First-principles data

Q: What does r2SCAN+U give for Li5CrBr2Cl6 (Cmmm)?
A: The m_h* along a is 0.73 mₑ and the m_h* (∥ b) is 6.3 mₑ.

Task: estimate the PET-MAD-S 1.6 (machine-learned potential) result for a neutral Pd_i center in PdAu6 (P4/mmm) (28-atom cell, Au-rich).
Answer: defect formation enthalpy ΔH_f -0.9 eV

Task: estimate the DFT-r2SCAN result for Nb2Ru5Si (Pbam).
Answer: V_zz(Nb) -2.16 ×10²¹ V/m², η_Q(Nb) 0.45, magnitude of C_Q(Nb) 16.7 MHz, position of the highest-frequency peak in the niobium NQR spectrum 2.74 MHz, V_zz(Si) 2.38 ×10²¹ V/m² and η_Q(Si) 0.50

Task: estimate the r2SCAN+rVV10 result for RhSeF (P3m1).
Answer: m*_DOS (electrons) 1.8 mₑ, effective conduction band density of states (300 K) 5.9e+19 per cm³, energy difference between the first and second conduction bands 1.21 eV, hole effective mass m_p* 0.91 mₑ, hole density-of-states effective mass 0.98 mₑ and hole effective density of states (Nv) at 300 K 2.4e+19 per cm³

Q: What does DFT-HSE06 give for C15H18N4O3 (P2_1)?
A: The calculated minimum direct band gap is 4.36 eV and the calculated band gap including spin-orbit coupling is 4.36 eV.

Q: What does rVV10 give for YGa2AlN4 (Pmm2) (remark: doubtful: it includes the strain energy of another functional's geometry)?
A: The heat of formation is -0.9 eV per atom.

Task: estimate the DFT-r2SCAN result for Mg3Cu4Ga4 (Immm).
Answer: average volume per atom 16 Å³ per atom

Q: What does SevenNet-0 (machine-learned potential) give for Zr2Co2FeNi (C2/m)?
A: The compression modulus is 165 GPa.